monoclinic CrNiO4 (C2/m, monoclinic) by r2SCAN+U → ΔE_hull 20 meV atom⁻¹, ρ_calc 4.08 g/cc
rhombohedral CuO2Sm (R-3m, rhombohedral) by r2SCAN (remark: 4f levels left out) → ΔE_hull 35 meV atom⁻¹, ρ_calc 6.20 g/cc
CsCo2Cl7 (P21/m) by r2SCAN+U+rVV10 → ΔE_hull 86 meV atom⁻¹, ρ_calc 3.31 g/cc
monoclinic O8SmTlW2 (C2/c, monoclinic) by r2SCAN (remark: 4f levels left out) → ΔE_hull 0.0 meV atom⁻¹, ρ_calc 8.57 g/cc, ΔEf with SOC -2.549 eV/atom
Rb2KNbOF5 (I4mm) by r2SCAN → ΔE_hull 27 meV atom⁻¹, cohesion energy 4.66 eV/atom, ρ_calc 3.67 g/cc
C14H12N6S2 (P-1) by r2SCAN+rVV10 → ΔE_hull 275 meV atom⁻¹, cohesion energy 4.94 eV/atom, ρ_calc 1.55 g/cc
β-NNbO by r2SCAN → ΔE_hull 0.0 meV atom⁻¹, cohesion energy 6.68 eV/atom, ρ_calc 6.35 g/cc
monoclinic BaF5Ga (P21, monoclinic) by r2SCAN → ΔE_hull 13 meV atom⁻¹, cohesion energy 4.84 eV/atom, ρ_calc 5.10 g/cc
TlAg2PO4 (I222) by r2SCAN → ΔE_hull 0.0 meV atom⁻¹, cohesion energy 4.21 eV/atom, ρ_calc 7.22 g/cc, ΔEf with SOC -1.362 eV/atom
monoclinic Br4NbRbS (C2, monoclinic) by r2SCAN+rVV10 → ΔE_hull 26 meV atom⁻¹, cohesion energy 3.69 eV/atom, ρ_calc 4.09 g/cc
AgSnH2F8 (P-1) by r2SCAN+rVV10 → ΔE_hull 57 meV atom⁻¹, cohesion energy 3.50 eV/atom, ρ_calc 4.42 g/cc, ΔEf with SOC -1.966 eV/atom
monoclinic C4H4N2S2 (P21/c, monoclinic) by r2SCAN+rVV10 → ΔE_hull 154 meV atom⁻¹, cohesion energy 4.70 eV/atom, ρ_calc 1.66 g/cc
hexagonal GaO3Sc (P63cm, hexagonal) by r2SCAN → ΔE_hull 0.0 meV atom⁻¹, cohesion energy 6.05 eV/atom, ρ_calc 4.97 g/cc
tetragonal Cl5Fr2OW (I4mm, tetragonal) by r2SCAN+U+rVV10 → ΔE_hull 0.0 meV atom⁻¹, ρ_calc 5.06 g/cc
monoclinic Br12MgMn5 (C2/m, monoclinic) by r2SCAN+U+rVV10 → ΔE_hull 0.0 meV atom⁻¹, ρ_calc 4.32 g/cc
monoclinic AgCl8H2Pt (C2/m, monoclinic) by r2SCAN+rVV10 → ΔE_hull 10 meV atom⁻¹, cohesion energy 2.67 eV/atom, ρ_calc 3.71 g/cc, ΔEf with SOC -0.633 eV/atom